Calculated properties

Crystal  Symmetry  System  Method  Remark  Result
Sc5Pd6In intermetallic  Immm, no. 71  -  r²SCAN  -  avg. Bader vol. (Sc) 10.7 Å³; avg. Bader vol. (Pd) 23.4 Å³; avg. Bader vol. (In) 19.4 Å³
MgIn2Sn2 intermetallic  P4/mbm, no. 127  -  r²SCAN  -  V_zz(Mg) 1.75 ×10²¹ V/m²; asymmetry parameter η of the Mg EFG tensor 0.00; Mg quadrupolar coupling constant C_Q (absolute value) 8.44 MHz; highest Mg NQR frequency 2.53 MHz; V_zz(In) -4.08 ×10²¹ V/m²; asymmetry parameter η of the In EFG tensor 0.72
a-Ge43Ag19Te38  -  -  r²SCAN+rVV10  a learned potential made the glass; its conductivities tend to be high  amorphous limit of thermal conductivity (Cahill–Pohl) at 300 K 0.37 W m⁻¹ K⁻¹; Cahill–Pohl κ_min in the high-temperature limit 0.38 W m⁻¹ K⁻¹; longitudinal elastic wave speed 2.96 km s⁻¹; S-wave velocity 1.57 km s⁻¹
Be2C2Si  P42/nmc, no. 137  -  r²SCAN+rVV10  -  formation energy -0.1 eV/atom
CdHgSe2  P-4m2  2 + 2 superlattice  PBEsol  -  calculated E_gap 0.0 eV
Eu6ReO12 (europium rhenium oxide)  R-3, no. 148  -  r²SCAN  -  net magnetization 1.56 T; spin polarization of the density of states at the Fermi level 100 %
FrBaAs (francium barium arsenide)  Pnma, no. 62  -  r²SCAN+rVV10  -  E_above_hull 0.0 meV atom⁻¹; ρ 5.85 g cm⁻³; formation energy E_f calculated with spin–orbit coupling (SOC) -0.994 eV/atom
Ba3ZrSn2O9 (barium zirconium tin oxide)  P-3m1, no. 164  (01-12) face, terminated by a half-occupied layer of O, with BaSnO, 2 O and BaZrO beneath  r²SCAN  -  occupied surface-state level above the bulk VBM 0.49 eV; mean of the two principal surface stresses (tension positive) 0.6 N/m
Ra2ThS6 (radium thorium sulfide)  P42/nmc, no. 137  -  r²SCAN+rVV10  -  Th 6d orbital occupancy per atom 2.4; Th 5f orbital occupancy per atom 0.7; thorium 5f band centre (filled states only, valence band top at zero) -1.45 eV; S 3p orbital occupancy per atom 4.7; sulfur 3p band centre (filled states only, valence band top at zero) -2.28 eV
Sr2Ni4InSb3  P-4m2  -  r²SCAN  -  real part of the dielectric constant at a wavelength of 633 nm -3.3; imaginary part of the dielectric function at 633 nm 11
Sc2Ru5ZnSi2 (scandium ruthenium zinc silicide)  P4/mbm, no. 127  -  r²SCAN  -  volume 15 Å3/atom
AsCa8P5  I-4, no. 82  -  r²SCAN  -  PDOS(E_F) of calcium 3d orbitals per eV per atom of Ca 0.28; PDOS(E_F) of arsenic 4s orbitals per eV per atom of As 0.005; PDOS(E_F) of arsenic 4p orbitals per eV per atom of As 1.78; PDOS(E_F) of phosphorus 3p orbitals per eV per atom of P 1.30
UCo3B2 (uranium cobalt boride)  P6/mmm, no. 191  -  r²SCAN  -  minimum Co–B interatomic distance 2.07 angstrom; minimum U–B interatomic distance 2.86 angstrom
double perovskite La2LiNbO6  -  uniaxial strain ∥ [001]: +1%, transverse dimensions constant  PBEsol  -  calculated smallest valence-to-conduction band gap at the same k-point 3.573 eV
ScRhIrSn intermetallic  I-4m2, no. 119  -  r²SCAN  -  B_0 187 GPa
takedaite (calcium orthoborate)  -  oxygen self-interstitial  r²SCAN with HSE06 band edges  -  E_ZPL (electron capture, initial charge -1) 3.90 eV; lattice relaxation energy for electron capture by the -1 charge state 2.06 eV; average phonon energy for electron capture in charge state -1 64 meV; classical nonradiative multiphonon (NMP) barrier for electron capture in charge state -1 0.41 eV; emission peak energy for radiative electron capture in charge state -1 1.84 eV; free-to-bound emission linewidth at 300 K (electron capture in charge state -1) 0.93 eV
Ca3Ag2Au intermetallic  P4/mmm, no. 123  -  r²SCAN  -  real part of the dielectric constant at a wavelength of 633 nm -7.6; imaginary part of the dielectric function at 633 nm 7.7
La2Y3ScSe9 (lanthanum yttrium scandium selenide)  P3m1, no. 156  -  PBEsol  -  volume 26 Å3/atom
TlPbGeTe3  P21/m  -  r²SCAN+rVV10  -  unscreened plasma frequency 2.12 eV; RMS Fermi velocity 6.22 ×10⁵ m/s; electrical resistivity times electron MFP 69.9 ×10⁻¹⁶ Ω m²; minimum unscreened plasma frequency 0.89 eV; max. plasma freq. 3.30 eV; ρλ product along the best axis 29.3 ×10⁻¹⁶ Ω m²
Sr4Bi2O (strontium bismuth oxide)  I4mm, no. 107  (110) face  r²SCAN+rVV10  -  surface energy σ 0.7 J/m2
film of PrOI(001) on ZrOS(100)  -  -  r²SCAN+rVV10 with HSE06 band edges  4f levels left out  barrier height for holes going from the film to the substrate -1.89 eV; barrier height for electrons going from the substrate to the film -1.05 eV
CN2Ti6  P42/mnm, no. 136  neutral vacant titanium site, under Ti-rich conditions, 8j site with fractional coordinates 0.3, 0.3, 0.33  r²SCAN  -  defect formation energy without geometry optimisation 4.65 eV; change in total magnetic moment 0.0 Bohr magnetons
Sc2Ni intermetallic  C2/m, no. 12  -  r²SCAN  -  magnetic moment per atom 0.2 μB per atom
C6H13ClN2  Cmc21  at 3 GPa  r²SCAN+D3(BJ)  -  lowest zone-center optical phonon frequency (negative if imaginary) 75.32 1/cm